formula & space group & functional & remark & result & measured \\
\hline
trigonal WLu$_{2}$Ba$_{3}$O$_{9}$ & P$\bar{3}$m1 & r2SCAN & - & E_above_hull 0.0 meV atom⁻¹; atomization energy per atom 6.51 eV atom⁻¹; density ρ 8.05 g/cm^3; E$_{form}$ (SOC) -3.285 eV atom⁻¹ & - \\
Na3Ag3MgBr8 & R-3m & r²SCAN+rVV10 & - & E_above_hull 20 meV atom⁻¹; atomization energy per atom 2.99 eV atom⁻¹; density ρ 4.53 g/cm^3 & - \\
monoclinic UCe$_{2}$K$_{3}$Se$_{6}$ & C2/m & r²SCAN+rVV10 & - & E_above_hull 0.0 meV atom⁻¹; atomization energy per atom 4.70 eV atom⁻¹; density ρ 4.96 g/cm^3; E$_{form}$ (SOC) -1.883 eV atom⁻¹ & - \\
TlI-type tin(II) sulfide & - & r²SCAN+rVV10 & - & E_above_hull 23 meV atom⁻¹; atomization energy per atom 3.77 eV atom⁻¹; density ρ 5.25 g/cm^3; E$_{form}$ (SOC) -0.488 eV atom⁻¹ & SnS (Pnma): cohesive energy 682 kJ/mol (heats of formation), formation enthalpy -100 kJ/mol, or -0.518 eV/atom (298 K); SnS (orthorhombic, Pnma): density 5.2 g/cm³ \\
tetragonal AuK$_{4}$O$_{4}$ & I4/m & r2SCAN & - & E_above_hull 57 meV atom⁻¹; atomization energy per atom 3.13 eV atom⁻¹; density ρ 4.19 g/cm^3; E$_{form}$ (SOC) -1.127 eV atom⁻¹ & - \\
tetragonal BeCu$_{2}$GeTe$_{4}$ & I$\bar{4}$ & r²SCAN+rVV10 & - & E_above_hull 10 meV atom⁻¹; atomization energy per atom 3.47 eV atom⁻¹; density ρ 5.92 g/cm^3; E$_{form}$ (SOC) -0.181 eV atom⁻¹ & - \\
TlAlO2 & Fd-3m & r2SCAN & - & E_above_hull 58 meV atom⁻¹; atomization energy per atom 5.11 eV atom⁻¹; density ρ 6.84 g/cm^3; E$_{form}$ (SOC) -2.228 eV atom⁻¹ & - \\
monoclinic IrGaSrO$_{5}$ & C2/c & r2SCAN & - & E_above_hull 27 meV atom⁻¹; atomization energy per atom 5.10 eV atom⁻¹; density ρ 6.85 g/cm^3; E$_{form}$ (SOC) -1.870 eV atom⁻¹ & - \\
triclinic C$_{14}$H$_{13}$N$_{3}$OS & P$\bar{1}$ & r²SCAN+rVV10 & - & E_above_hull 191 meV atom⁻¹; atomization energy per atom 5.04 eV atom⁻¹; density ρ 1.45 g/cm^3 & - \\
trigonal V$_{2}$TbK$_{2}$RbO$_{8}$ & P$\bar{3}$m1 & r2SCAN & 4f levels left out & E_above_hull 0.0 meV atom⁻¹; density ρ 3.91 g/cm^3 & - \\
trigonal V$_{2}$ZrSrO$_{8}$ & P$\bar{3}$m1 & r2SCAN & - & E_above_hull 18 meV atom⁻¹; atomization energy per atom 6.34 eV atom⁻¹; density ρ 3.61 g/cm^3 & - \\
monoclinic RhPb$_{2}$LiO$_{6}$ & P2$_{1}$/c & r2SCAN & - & E_above_hull 28 meV atom⁻¹; atomization energy per atom 4.17 eV atom⁻¹; density ρ 8.80 g/cm^3; E$_{form}$ (SOC) -1.151 eV atom⁻¹ & - \\
monoclinic Au$_{3}$As$_{2}$F$_{18}$ & P2$_{1}$/c & r²SCAN+rVV10 & - & E_above_hull 0.0 meV atom⁻¹; atomization energy per atom 3.18 eV atom⁻¹; density ρ 5.84 g/cm^3; E$_{form}$ (SOC) -1.737 eV atom⁻¹ & - \\
orthorhombic BiSrF$_{5}$ & Pbcm & r2SCAN & - & E_above_hull 34 meV atom⁻¹; atomization energy per atom 4.50 eV atom⁻¹; density ρ 6.02 g/cm^3; E$_{form}$ (SOC) -3.213 eV atom⁻¹ & - \\
orthorhombic AgCrSe$_{2}$O$_{6}$ & Pna2$_{1}$ & r²SCAN+U & - & E_above_hull 0.0 meV atom⁻¹; density ρ 4.99 g/cm^3 & - \\
monoclinic KH$_{2}$Cl$_{3}$ & C2/c & r2SCAN & - & E_above_hull 11 meV atom⁻¹; atomization energy per atom 2.72 eV atom⁻¹; density ρ 1.82 g/cm^3 & - \\
orthorhombic ZnRbIF$_{2}$ & Cmcm & r²SCAN+rVV10 & - & E_above_hull 82 meV atom⁻¹; atomization energy per atom 3.35 eV atom⁻¹; density ρ 4.05 g/cm^3; E$_{form}$ (SOC) -2.194 eV atom⁻¹ & - \\
orthorhombic bismuth tetrathiophosphate (BiPS$_{4}$) & Ibca & r²SCAN+rVV10 & - & E_above_hull 0.0 meV atom⁻¹; atomization energy per atom 3.45 eV atom⁻¹; density ρ 4.27 g/cm^3; E$_{form}$ (SOC) -0.329 eV atom⁻¹ & density 4.18 g/cm³ (single crystal, directly measured density) \\
monoclinic Np$_{2}$LaNa$_{3}$Se$_{6}$ & C2/m & r²SCAN+rVV10 & - & E_above_hull 0.0 meV atom⁻¹; atomization energy per atom 4.63 eV atom⁻¹; density ρ 5.91 g/cm^3; E$_{form}$ (SOC) -1.792 eV atom⁻¹ & - \\
K2Zr3Cl9 & C2/m & r²SCAN+rVV10 & - & E_above_hull 41 meV atom⁻¹; atomization energy per atom 4.38 eV atom⁻¹; density ρ 3.00 g/cm^3 & - \\
monoclinic KMn$_{5}$Se$_{6}$O$_{18}$ & C2/c & r²SCAN+U & - & E_above_hull 0.0 meV atom⁻¹; density ρ 4.08 g/cm^3 & - \\
C5N5S3Cl & P21/c & r²SCAN+rVV10 & - & E_above_hull 357 meV atom⁻¹; atomization energy per atom 4.92 eV atom⁻¹; density ρ 1.95 g/cm^3 & - \\
orthorhombic Cr$_{2}$Ga$_{2}$Bi$_{2}$O$_{9}$ & Pbam & r²SCAN+U & - & E_above_hull 0.0 meV atom⁻¹; density ρ 6.83 g/cm^3; E$_{form}$ (SOC) -1.944 eV atom⁻¹ & - \\
monoclinic C$_{10}$H$_{12}$CuN$_{6}$S$_{2}$ & P2$_{1}$/c & r²SCAN+rVV10 & - & E_above_hull 213 meV atom⁻¹; atomization energy per atom 4.66 eV atom⁻¹; density ρ 1.74 g/cm^3 & - \\
monoclinic Bi$_{2}$LaRb$_{3}$Te$_{6}$ & C2/m & r²SCAN+rVV10 & - & E_above_hull 7 meV atom⁻¹; atomization energy per atom 3.30 eV atom⁻¹; density ρ 5.59 g/cm^3; E$_{form}$ (SOC) -1.013 eV atom⁻¹ & - \\
NaTlCaCl4 & Imma & r²SCAN+rVV10 & - & E_above_hull 65 meV atom⁻¹; atomization energy per atom 3.68 eV atom⁻¹; density ρ 3.35 g/cm^3; E$_{form}$ (SOC) -2.088 eV atom⁻¹ & - \\
C26H32B2N2P2 & P-1 & r²SCAN+rVV10 & - & E_above_hull 213 meV atom⁻¹; atomization energy per atom 4.79 eV atom⁻¹; density ρ 1.23 g/cm^3 & - \\
Rb3YCl6 & C2/c & r²SCAN+rVV10 & - & E_above_hull 0.0 meV atom⁻¹; atomization energy per atom 4.00 eV atom⁻¹; density ρ 2.99 g/cm^3 & - \\
triclinic C$_{20}$H$_{17}$NO$_{8}$S$_{2}$ & P1 & r²SCAN+rVV10 & - & E_above_hull 325 meV atom⁻¹; atomization energy per atom 4.97 eV atom⁻¹; density ρ 1.55 g/cm^3 & - \\
tetragonal HfTl$_{2}$I$_{5}$Cl & I4mm & r²SCAN+rVV10 & - & E_above_hull 46 meV atom⁻¹; atomization energy per atom 3.26 eV atom⁻¹; density ρ 6.12 g/cm^3; E$_{form}$ (SOC) -0.985 eV atom⁻¹ & - \\
monoclinic CoLiF$_{4}$ & P2$_{1}$/c & r²SCAN+U & - & E_above_hull 0.0 meV atom⁻¹; density ρ 3.68 g/cm^3 & - \\
tetragonal TiCaLi$_{2}$O$_{4}$ & I$\bar{4}$2m & r2SCAN & - & E_above_hull 25 meV atom⁻¹; atomization energy per atom 5.59 eV atom⁻¹; density ρ 3.10 g/cm^3 & - \\